DFT results

monoclinic Cr2O2(PO4)(P2O7) (P2_1/c, no. 14) by hybrid DFT (HSE06) -> calculated spin-resolved band gap (one channel) 4.07 eV
K3Ta7O19 (P63/m) by r2SCAN+rVV10 -> net magnetic moment μ 0.0 μ_B/atom
monoclinic (N2Se2S)(CF3SO3) (P2_1/c, no. 14) by r2SCAN+rVV10 -> net magnetic moment μ 0.0 μ_B/atom
tetragonal SrAu2O4 (I4_1/a, no. 88) by DFT (r2SCAN) -> frequency of the most intense Raman mode 492 cm^-1, percentage of the total Raman spectral area in the strongest line 68, scattering efficiency of the strongest Raman line 1100 ×10⁻⁹ per cm per sr, total Raman efficiency S_tot 1700 ×10⁻⁹ per cm per sr, average high-frequency dielectric constant ε_∞ 5.84
orthorhombic Al2GaPAs2 (Imm2, no. 44) by GFN1-xTB (tight binding) -> lowest optical-branch frequency at the BZ center (negative for an imaginary mode) 68.16 cm^-1
monoclinic Na3Al(HPO4)(PO4)(OH) (C2/m, no. 12) by DFT (r2SCAN) -> volume per atom 11 Å³/atom
orthorhombic CuAuGa2 (Imm2, no. 44) by DFT (r2SCAN) -> number of 3d electrons per copper atom in filled states 9.7, DOS-weighted average of E − E_F over occupied Cu 3d states -3.48 eV, number of 5d electrons per gold atom in filled states 9.6, DOS-weighted average of E − E_F over occupied Au 5d states -5.41 eV, number of 4s electrons per gallium atom in filled states 1.2, DOS-weighted average of E − E_F over occupied Ga 4s states -6.71 eV
monoclinic La2Ag2Zn3 (C2/m, no. 12) by DFT (r2SCAN) -> number of 5d electrons per lanthanum atom in filled states 2.7, DOS-weighted average of E − E_F over occupied La 5d states -1.81 eV, number of 4f electrons per lanthanum atom in filled states 0.2, DOS-weighted average of E − E_F over occupied La 4f states -1.58 eV, number of 4d electrons per silver atom in filled states 9.8, DOS-weighted average of E − E_F over occupied Ag 4d states -5.17 eV
trigonal Y9Al3O2 (P-3m1, no. 164) by DFT (r2SCAN) -> E_f -1.1 eV per atom
trigonal Ti3O (P312, no. 149) by DFT (r2SCAN) -> number of 3d electrons per titanium atom in filled states 2.8, DOS-weighted average of E − E_F over occupied Ti 3d states -1.48 eV, number of 2p electrons per oxygen atom in filled states 4.9, DOS-weighted average of E − E_F over occupied O 2p states -7.43 eV
Mo(110) on LaOCl(001) (matlockite structure) by r2SCAN+rVV10 (remark: this method failed a lab check: a work of adhesion's change between two substrates) -> reversible work per unit area to separate the interface into two free surfaces 0.74 J m-2, work of adhesion (capped at twice the metal surface energy) 0.74 J m-2, wetting angle 141 deg
cubic Ba2AmTiO6 (Fm-3m, no. 225) by hybrid DFT (HSE06) -> calculated direct band gap 2.78 eV
tetragonal HfMn3Pd12 (P4/mmm, no. 123) by DFT (r2SCAN) -> average net Bader charge per Hf atom 1.86 e, average net Bader charge per Mn atom 0.96 e, average net Bader charge per Pd atom -0.40 e
tetragonal YNi4As2 (P4_2/mnm, no. 136) by the RPA on formation and cohesion (on r2SCAN's orbitals) (remark: from grey As) -> formation energy in the random phase approximation -0.652 eV per atom
hexagonal ordered Ba1.5Sr1.5SbN (P6_3/mmc, no. 194) by r2SCAN with spin–orbit coupling (remark: The undoped crystal's own electrons and holes change the coefficient by 10 μV/K or more up to 10¹⁸ per cm³ at 900 K, and the second set's often at heavier doping and lower temperature too. Those values hang on the gap, and on giving electrons and holes the same relaxation time. r2SCAN usually makes a gap too narrow. HSE06 gives these bands a gap of 1.25 eV) -> intrinsic electron or hole concentration at 600 K 3.7e+15 cm^-3, intrinsic electron or hole concentration at 900 K 1.9e+17 cm^-3
tetragonal Ho5In3 (I4/mcm, no. 140) by DFT (r2SCAN) -> optical dielectric constant (real part, 633 nm) -0.44, imaginary permittivity ε″ at 633 nm 15